DFT results

r²SCAN gives Na<sub>5</sub>Pr<sub>4</sub>Ge<sub>4</sub>O<sub>16</sub>F in I-4 a unit cell volume of 839.4 Å³ and a number of formula units Z of 2.